DFT results

compound  symmetry  theory  remark  result
Gd2Cr3O12  Fddd  DFT (r2SCAN)  the magnetic order is undecided  net moment 0.00 μB/formula unit
cobalt nickel silicide (CoNi₃Si₈)  R3̄m, rhombohedral  DFT (r2SCAN)  -  total magnetic moment 0.00 μB/formula unit
TiRuFeAl intermetallic  I4̄m2, tetragonal  DFT (PBEsol)  another spin order may be lower  total spin moment 0.77 μB per formula unit
niobium nickel carbide (Nb₆Ni₆C)  Fd3̄m, cubic  DFT (PBE)  -  magnetic moment 0.00 μB/formula unit
praseodymium osmium telluride (Pr₆OsTe₂)  P6̄2m, hexagonal  r2SCAN+rVV10  4f moments left out  magnetic moment 0.00 μB/formula unit
CsAgTeSe2  C2/m  r2SCAN+rVV10  -  total magnetic moment 0.00 μB per formula unit
barium yttrium copper oxide (BaY₂CuO₅)  Pnma, orthorhombic  BLYP  in its own antiferromagnetic order  net magnetic moment 0.00 μB per formula unit
sodium chromium vanadium selenide (NaCrVSe₄)  Pm, monoclinic  DFT (r2SCAN)  -  magnetic moment 4.00 μB/formula unit